Q: What does r2SCAN give for Al4Zr (Cmmm)?
A: The volume of the conventional unit cell (Z = 4) is 338.4 Å³ and the volume per atom is 16.92 Å³.

Q: What does HSE06 give for MgSb2O6 (P-31m)?
A: The cell volume is 105.1 Å³ and the number of atoms in the cell is 9.

Task: estimate the r2SCAN result for Ag4PtCu4 (I4/mmm).
Answer: unit cell volume 262.6 Å³, number of formula units Z 2 and volume per atom 14.59 Å³

Task: estimate the r2SCAN result for Ga4Ir3RhSr2 (P-4m2).
Answer: unit cell volume (Z = 1) 190.1 Å³

Task: estimate the PET-OMAD-S (machine-learned potential) result for Sr2Pb4Sb3As (Cm).
Answer: volume of the conventional unit cell 655.3 Å³ and number of formula units Z 2

Task: estimate the PBEsol result for Zn4Pd3Mn (P4/mmm).
Answer: unit-cell volume 108.3 Å³ and number of atoms in the cell 8

Task: estimate the r2SCAN result for ThRbF5 (P21/c).
Answer: cell volume V 454.2 Å³ and number of atoms in the cell 28

Task: estimate the LDA result for HgS (P63mc).
Answer: conventional cell volume 201.1 Å³, number of atoms in the cell 8 and volume per atom 25.14 Å³

Q: What does PBEsol give for ZnPb3Te4 (R-3m)?
A: The cell volume V (hexagonal axes) is 731.4 Å³ and the number of atoms in the cell is 24.

Q: What does PBEsol give for HfBi2BaO6 (R3)?
A: The unit cell volume (hexagonal axes, Z = 3) is 479.8 Å³.

Q: What does r2SCAN give for V2TiHfN4 (R3m)?
A: The volume of the unit cell (hexagonal axes, 24 atoms) is 230.5 Å³ and the volume per atom is 9.605 Å³.

Q: What does optB88-vdW give for Au2HgSnTe4 (I-42m)?
A: The cell volume V is 550.2 Å³ and the number of formula units Z is 2.

Q: What does r2SCAN give for Ca2La2Ir (P4/mmm)?
A: The cell volume is 185.1 Å³, the number of atoms in the cell is 5 and the volume per atom is 37.03 Å³.

Task: estimate the HSE06 result for Cs2SnBrCl3I2 (Amm2).
Answer: unit-cell volume (36 atoms) 1440 Å³

Task: estimate the PBE result for TiAs (Fm-3m).
Answer: volume of the unit cell (8 atoms) 139.8 Å³

Q: What does r2SCAN+rVV10 give for Zr4PSe5 (C2/m)?
A: The unit cell volume (20 atoms) is 457.6 Å³ and the volume per atom is 22.88 Å³.

Q: What does PET-MAD-S 1.6+D3(BJ) (machine-learned potential) give for I4Br3F (Imm2)?
A: The unit cell volume is 574.4 Å³ and the number of formula units Z is 2.

Q: What does PBE give for ZrGe3O8 (Cm)?
A: The unit cell volume (Z = 2) is 292.9 Å³.

Q: What does r2SCAN give for B2 BePd (Pm-3m)?
A: The unit cell volume (Z = 1) is 22.43 Å³ and the volume per atom is 11.22 Å³.

Task: estimate the r2SCAN+rVV10 result for RbPbLaBr6 (P-31c).
Answer: unit cell volume (Z = 2) 725.0 Å³

Task: estimate the PBEsol result for Pt2MoW (P4/mmm).
Answer: volume of the conventional unit cell 60.02 Å³ and number of formula units Z 1

Q: What does MACE-MPA-0 (machine-learned potential) give for ZrGeO4 (P-4m2)?
A: The unit cell volume is 66.26 Å³, the number of formula units Z is 1 and the volume per atom is 11.04 Å³.

Q: What does rev-vdW-DF2 give for WO2F2 (Pmc21)?
A: The cell volume V is 195.2 Å³, the number of formula units Z is 2 and the volume per atom is 19.52 Å³.

Task: estimate the r2SCAN result for Ca2PbMoO6 (Cmcm).
Answer: cell volume V 710.4 Å³ and number of formula units Z 4

Q: What does r2SCAN give for NiCr3NbTa (P2/m) (remark: doubtful: the cells may be in different spin or electronic states, so their differences needn't come from the stated change)?
A: The volume of the unit cell is 160.7 Å³, the number of formula units Z is 2 and the volume per atom is 13.39 Å³.

Q: What does MACE-MPA-0 (machine-learned potential) give for ZrTaB2 (P4/mmm)?
A: The volume of the conventional unit cell is 53.61 Å³ and the number of formula units Z is 1.

Q: What does MACE-MPA-0 (machine-learned potential) give for Al3Co6TaNiTi (Pmm2)?
A: The unit cell volume (Z = 1) is 148.4 Å³ and the volume per atom is 12.37 Å³.

Q: What does r2SCAN+rVV10 give for BaCuBiAs (P4/nmm)?
A: The unit cell volume (Z = 2) is 217.8 Å³.

Q: What does PBEsol give for ZrSi5C6 (P3m1)?
A: The unit cell volume (Z = 1) is 134.6 Å³.

Task: estimate the r2SCAN result for Ni3HgO6 (C2/m).
Answer: cell volume (20 atoms) 244.4 Å³

Task: estimate the r2SCAN result for Pt5Ni5Co2 (C2/m).
Answer: cell volume (24 atoms) 306.7 Å³

Task: estimate the r2SCAN result for Ba3SiO2 (P-42m).
Answer: cell volume V (24 atoms) 616.1 Å³ and volume per atom 25.67 Å³